Computed values

VNb₂C₂ (Immm, No. 71) by r2SCAN meta-GGA -> volume of the unit cell (Z = 2) 121.3 Å³
HfTiMoPd (P4mm, No. 99) by DFT (PBEsol) -> conventional cell volume 65.69 Å³, number of atoms in the cell 4
SrC₄O₄·3H₂O (P-1, No. 2) by r²SCAN+rVV10 -> cell volume V (36 atoms) 350.3 Å³
Pb₂InBr₅ (I4/mcm, No. 140) by r²SCAN+rVV10 -> conventional cell volume (Z = 4) 977.9 Å³